r2SCAN+rVV10 predicts that amorphous Hf60La40 oxide (remark: a learned potential made the glass) has an electronic dielectric constant of 4.27 and a static dielectric constant of 21.8.
r2SCAN+rVV10 gives a-Si69H20N11 (2.355 g/cc) (remark: a learned potential made the glass) an electronic dielectric constant of 12.7 and a static dielectric constant of 15.6.
r2SCAN+rVV10 gives a-(SiO2)0.701(Y2O3)0.26(B2O3)0.039 (remark: a learned potential made the glass) an electronic dielectric constant of 2.90 and a static dielectric constant of 9.59.
r2SCAN+rVV10 gives amorphous Ga29Ge29In29Zn13 oxide (remark: a learned potential made the glass) an electronic dielectric constant of 3.64 and a static dielectric constant of 11.1.
r2SCAN+rVV10 gives a-As40Se60 (at.%) (remark: a learned potential made the glass) an electronic dielectric constant of 8.64 and a static dielectric constant of 12.3.
r2SCAN+rVV10 predicts that a-(HfO2)0.663(ZrO2)0.284(Y2O3)0.053 (remark: a learned potential made the glass) has an electronic dielectric constant of 4.43 and a static dielectric constant of 21.5.